Compound & Space group & Case & Method & Remark & Heat of formation [eV per atom] & observed \\
\hline
Sr2Si5N8 & Pmn21 & - & DFT (PBEsol) & - & -1.32 & - \\
CeZnIn & P6$_3$/mmc & - & r2SCAN meta-GGA & - & -0.50 & - \\
Al2SSeTe & Cm & - & SevenNet-l3i5 (machine-learned potential) & - & -0.74 & - \\
LuCuCd & P6$_3$/mmc & - & DFT (PBEsol) & - & -0.20 & - \\
Ca3Al2Si3O12 & Ia-3d & - & r2SCAN0 & - & -3.37 & formation enthalpy -6642.9 kJ/mol (grossular, 298 K) \\
beta-ZrI$_2$ & - & - & r2SCAN meta-GGA & - & -1.04 & ZrI2 (phase not stated): formation enthalpy -0.895 eV/atom (298 K) \\
AuGe & P63/mmc & no spin & r2SCAN meta-GGA & - & 0.12 & - \\
Ag$_2$Cu$_3$ & R$\bar{3}$m & - & MS-PBEl & doubtful: it includes the strain energy of another functional's geometry & 0.11 & - \\
AuNi$_2$In$_2$ & I4mm & - & DFT (PBEsol) & - & 0.04 & - \\
LuOBr & P4/nmm & - & r2SCAN+rVV10 & - & -3.18 & - \\
ZrGeTe4 & Cmc21 & - & DFT (PBEsol) & - & -0.52 & - \\
NaBi$_3$O$_4$Br$_2$ & Amm2 & - & r2SCAN meta-GGA & - & -1.43 & - \\